NiAs-type VP, interstitial He
functional: PBEsol
binding energy of one added He atom: -3.93 eV
volume that one added He atom takes up: 7.2 Å³
change of the cell's net moment with one He atom added: 0.00 μB